r2SCAN predicts that OsSr₄N₄ (space group No. 2) has a unit cell volume of 323.1 Å³ and a number of formula units Z of 2. PBEsol predicts that Nb2Ti3V4 (space group P-3m1) has a unit cell volume (Z = 1) of 136.4 Å³. r2SCAN predicts that ZrGa₂O₅ (space group No. 63) has a unit cell volume (Z = 4) of 388.4 Å³. r2SCAN predicts that V3Mo2GaC4 (space group P-6m2) has a unit cell volume of 105.6 Å³ and a number of atoms in the cell of 10. PBE gives Pt5HgP (space group P4/mmm) a unit cell volume of 114.1 Å³ and a number of atoms in the cell of 7. SevenNet-0 (machine-learned potential) gives Ga₄PAsSb₂ (space group No. 38) a unit cell volume (16 atoms) of 412.5 Å³. r2SCAN+D3(BJ) gives Zn₂Ge₂AsP₃ (space group No. 5) a unit cell volume of 323.3 Å³ and a number of formula units Z of 2. BLYP gives BiLi₃ (space group No. 71) a unit cell volume (8 atoms) of 156.7 Å³. PET-OMAD-S+D3(BJ) (machine-learned potential) predicts that AlBrI₂ (space group No. 8) has a unit cell volume (Z = 2) of 270.0 Å³. PBEsol gives MoVKO₆ (space group No. 9) a unit cell volume (Z = 4) of 527.8 Å³. r2SCAN+rVV10 gives AlYSr₂O₅ (space group No. 12) a unit cell volume (Z = 4) of 466.2 Å³. r2SCAN+rVV10 gives C₁₄H₈Br₂F₂O₂ (space group No. 14) a unit cell volume (56 atoms) of 640.6 Å³. PW91 gives MgSnN2 (space group R3m) a unit cell volume (hexagonal axes, 12 atoms) of 178.7 Å³ and a volume per atom of 14.89 Å³. LDA gives B2 CoFe (space group No. 221) a unit cell volume (2 atoms) of 21.09 Å³. rev-vdW-DF2 gives Cu₂Ga₄N₂H₆Se₇ (space group No. 44) a unit cell volume (42 atoms) of 743.8 Å³. r2SCAN+rVV10 gives Y5PTe4 (space group I4/mmm) a unit cell volume of 554.2 Å³, a number of atoms in the cell of 20 and a volume per atom of 27.71 Å³. MEAM (force field) predicts that Ni₁₂FeMn₃ (space group No. 123) has a unit cell volume (Z = 1) of 180.4 Å³. HSE06 gives IrAuS₂ (space group No. 166) a unit cell volume (hexagonal axes, Z = 3) of 230.7 Å³. r2SCAN gives AgLiS (space group No. 139) a unit cell volume (24 atoms) of 543.1 Å³. PBEsol gives HfSnW2O10 (space group Pm) a unit cell volume of 179.1 Å³ and a number of atoms in the cell of 14. r2SCAN+rVV10 predicts that RuBrCl₇ (space group No. 2) has a unit cell volume (Z = 1) of 241.0 Å³. EAM (force field) predicts that Al₅Co (space group No. 123) has a unit cell volume of 93.95 Å³ and a number of formula units Z of 1. rev-vdW-DF2 predicts that NiCo₂W (space group No. 139) has a unit cell volume (8 atoms) of 91.93 Å³. r2SCAN predicts that NaYPO₄F (space group No. 12) has a unit cell volume of 384.6 Å³ and a number of formula units Z of 4.